C8H8CuN6O4 in P2_1/c, #14, Cu 2p3/2 core level
functional: DFT-HSE06
binding energy relative to the valence band maximum: 930.12 eV